First-principles data

| crystal | symmetry | functional | Re ε<sub>r</sub> at 633 nm wavelength | imaginary part of the dielectric constant at a wavelength of 633 nm |
|---|---|---|---|---|
| Ta<sub>5</sub>NbMo<sub>4</sub> | P4/mmm | r²SCAN | -3.1 | 17 |
| Rh<sub>4</sub>IrPt<sub>3</sub> | C2/m | r²SCAN | -31 | 28 |
| Zr<sub>3</sub>SnP | Cmcm | r²SCAN | 2.2 | 19 |
| LaScSi<sub>4</sub> | Pbam | r²SCAN | -7.7 | 23 |
| Sr<sub>2</sub>Ni<sub>3</sub>PdSn<sub>4</sub> | P-4m2 | r²SCAN | -6.3 | 10 |
| SrInAl | Pnma | r²SCAN | 8.7 | 30 |
| Pd<sub>8</sub>Pt<sub>2</sub>Ga | C2/m | r²SCAN | -17 | 19 |
| CaYPt<sub>2</sub>Ga<sub>2</sub> | P-3m1 | r²SCAN | -9.1 | 9.1 |
| BaCu<sub>2</sub>Zn<sub>2</sub> | C2/c | r²SCAN | -7.8 | 12 |
| AgIn<sub>12</sub>Bi<sub>3</sub> | P4/mmm | r²SCAN | -32 | 22 |
| Y2Pt4InAl3 | P-4m2 | r²SCAN | -7.3 | 13 |
| Sr<sub>2</sub>Ir<sub>2</sub>In<sub>3</sub>Sn | Cm | r²SCAN | -3.2 | 12 |
| YAgIn | P-6m2 | r²SCAN | -3.8 | 16 |
| Zr3Ru2Au | P4/mmm | r²SCAN | -0.12 | 20 |
| L12 ScGa3 | Pm-3m | r²SCAN | -7.4 | 39 |
| Ag<sub>6</sub>Zn<sub>6</sub>Sn | Immm | r²SCAN | -25 | 31 |
| La<sub>3</sub>MgO | Pmmm | r²SCAN+rVV10 | -9.2 | 16 |
| HfRh | Pm-3m | r²SCAN | -5.5 | 5.7 |
| Fe4Pt5Zn | P4/mmm | r²SCAN | 1.3 | 26 |
| Co<sub>3</sub>Pt | Pmmm | r²SCAN | -10 | 24 |
| LaPd<sub>6</sub>Al<sub>4</sub> | P-6m2 | r²SCAN | -3.4 | 13 |
| CrMn<sub>4</sub>Co<sub>3</sub> | P4/mmm | r²SCAN | 7.9 | 21 |
| Y2Ru2Ge2C | C2/m | r²SCAN | 6.2 | 16 |
| Mg<sub>3</sub>NbRh<sub>4</sub> | I4/mmm | r²SCAN | -0.30 | 22 |